| crystal | space group | system | observed | method | remark | result |
|---|---|---|---|---|---|---|
| BiInO$_3$ | No. 161 | evaluated at temperature T = 300 K | - | r²SCAN | - | a-axis lattice thermal conductivity of a single 100 nm grain 2.9 W/(m K); grain-interior phonon thermal conductivity parallel to b at 100 nm grain size 2.9 W/(m K); phonon thermal conductivity in the c direction inside one 100 nm grain 2.7 W/(m K) |
| film of W (110) on B-ended MgB$_2$ (0001) | - | - | - | r²SCAN+rVV10 | this method failed its lab check | interfacial work of separation 6.20 J m⁻²; W$_{adh}$ (upper limit 2 × metal surface energy) 6.20 J m⁻²; contact angle 54 deg |
| (100) BeHg$_2$Te$_3$ surface | No. 36 | 13.1-Å-thick slab | - | HISS | doubtful: it includes the strain energy of another functional's geometry | surface formation energy 0.2 J m⁻² |
| Ge$_2$KN$_3$ | No. 36 | - | - | r²SCAN | - | formation energy per atom -0.3 eV atom⁻¹ |
| CrKO$_5$P$_2$S$_2$ | No. 5 | - | - | r²SCAN | - | 300 K effective density of valence-band states N$_V$ 3.4e+20 cm^-3; energy separation to the next valence band of the same spin 0.05 eV; energy spacing ΔE between the α- and β-spin valence-band tops 0.78 eV |
| AsPt$_6$SiSr$_2$ | No. 166 | - | - | r²SCAN | - | As 4p orbital occupancy per atom 3.8; barycentre of the filled part of the As 4p band referenced to the Fermi energy -5.10 eV |
| hexagonal La$_2$O$_3$ | No. 164 | - | refractive index 1.89 (at 2000 nm), electronic permittivity 4 (from refractive index squared) | r²SCAN shifted to the HSE06 gap | - | refractive index n (λ → ∞) 2.04; high-frequency dielectric constant 4.15; n(589 nm) 2.08; static electronic birefringence 0.024; birefringence value (Δn) at λ = 589 nm 0.025; reciprocal dispersive power 38 |
| Au$_2$CuNiTi$_2$Zn$_2$ | No. 115 | - | - | GGA-PBEsol | - | minimum optical phonon frequency ω$_{min}$ at the Γ point (imaginary modes negative) 16.58 cm-1 |
| junction between Hg$_{0.5625}$Mg$_{0.4375}$Se and ZnTe (substrate: ZnTe(001)) | - | - | - | HSE06 + spin-orbit coupling | - | ΔE$_c$ (second layer relative to the first layer) 1.552 eV; ΔE$_v$ (first layer relative to the second layer) -0.712 eV; calculated bandgap of the first layer 1.149 eV; calculated bandgap of the second layer 1.989 eV |
| CoLa$_6$PdRh$_2$ | No. 146 | - | - | r²SCAN | - | ρ × λ (worst axis) 30.2 ×10⁻¹⁶ Ω m² |
| Ba$_2$BrO$_4$P | No. 14 | - | - | r²SCAN | - | energy above the convex hull 0.0 meV per atom; atomization energy per atom 5.57 eV atom⁻¹; volumetric mass density 4.32 g/cc |
| Bi$_3$Eu$_5$ | No. 193 | - | - | r²SCAN+rVV10 | - | minimum Eu–Bi interatomic distance 3.24 angstrom |
| AgRu$_3$Sc$_4$ | No. 166 | - | - | r²SCAN | - | CIE 1976 lightness 72; CIELAB red-green coordinate a* -1; b* value 4; chroma in the CIE L*a*b* colour space 4 |
| CrGa$_5$Ru$_6$ | No. 71 | - | - | r²SCAN | - | magnetization 0.068 T; spin polarization P at the Fermi energy 37 % |
| CrF$_5$Fr$_2$ | No. 123 | - | - | r²SCAN + spin-orbit coupling | - | orbital moment μ$_L$ of Cr for spins parallel to the c axis -0.024 μ_B; Cr orbital moment for magnetization along the a axis -0.028 μ_B |
| Al$_3$O$_6$Ru | No. 146 | - | - | r²SCAN | - | volumetric mass density 5.06 g/cc; ΔE vs. competing phases 125 meV per atom; atomization energy per atom 6.04 eV atom⁻¹ |
| ClLaSe | No. 59 | - | - | r²SCAN+rVV10+SOC | - | formation energy per atom -2.5 eV atom⁻¹ |
| Mo$_3$S$_2$Se$_2$Te$_2$ | No. 156 | - | - | LDA+SOC | - | N(E) within ~0.2 eV of E$_F$ 0.416 states/eV per atom |
| La4Co3Al16 | P4/mmm | - | - | r²SCAN | - | electronic density of states at the Fermi level N(E$_F$) 0.22 per eV per atom |
| Ag$_3$AuSr | No. 107 | - | - | r²SCAN | - | shear modulus μ 14.9 GPa; Young's modulus (Y) 41.5 GPa; lateral contraction ratio ν 0.39; volumetric mass density 8.83 g/cc; bulk modulus 61.8 GPa; universal anisotropic index 0.87 |
| CrNi$_2$Pt$_2$ | No. 12 | - | - | PBEsol+DMFT | not the ground state | largest paramagnetic-state d-shell local moment at long times 3.114 μ_B; maximum equal-time d-shell moment 3.471 μ_B |
| O$_{12}$P$_3$W$_2$ | No. 148 | - | - | r²SCAN+U | - | avg. Bader vol. (W) 10.4 Å^3; avg. Bader vol. (P) 2.7 Å^3; avg. Bader vol. (O) 16.1 Å^3 |
| Cu$_3$Ti | No. 225 | - | - | PET-OMat-S (machine-learned potential) | - | compression modulus 138 GPa |
| Au$_2$CaO$_{16}$S$_4$ | No. 12 | - | - | r²SCAN | - | electron effective mass along a direction 16° from the reciprocal axis c* 9.9 m0; b-axis electron effective mass 14 m0 |